Calculated properties

Crystal	Space group	Functional	Formation energy [eV/atom]
Mg4Rh2SnSi	P-6m2, no. 187	r²SCAN	-0.48
Tl2Mg(CO3)2	R-3, no. 148	r2SCAN+rVV10	-1.70